Calculated properties

r2SCAN+D3(BJ)-ATM predicts that tetragonal scandium silver fluoride ScAgF4 in P4/mmm has a unit cell volume of 75.25 Å³, a number of atoms in the cell of 6 and a volume per atom of 12.54 Å³. DFT-r2SCAN predicts that monoclinic Sc2RaSi3O10 in P21/m has a conventional cell volume (Z = 2) of 404.5 Å³. DFT-PBEsol predicts that rhombohedral Fe5Cu3 intermetallic in R-3m has a conventional cell volume (hexagonal axes, Z = 3) of 268.4 Å³. DFT-PBEsol gives high-temperature Ru2Ge3 a unit-cell volume (20 atoms) of 301.2 Å³. DFT-r2SCAN gives rhombohedral Ga5PAsSb3 in R3m a unit cell volume (hexagonal axes) of 775.8 Å³ and a number of atoms in the cell of 30. PET-OMAD-S (machine-learned potential) gives monoclinic AuPO4 in C2/c (remark: doubtful: it relaxed to a cell whose proportions differ from the given one's by over 8%) a volume of the conventional unit cell of 349.7 Å³ and a number of atoms in the cell of 24. DFT (LDA) predicts that rhombohedral cadmium titanium carbide CdTi2C in R3m has a unit cell volume (hexagonal axes, Z = 3) of 169.5 Å³ and a volume per atom of 14.13 Å³. DFT-r2SCAN predicts that orthorhombic zinc hafnium oxide ZnHf2O5 in Cmc21 has a cell volume V of 353.6 Å³, a number of atoms in the cell of 32 and a volume per atom of 11.05 Å³.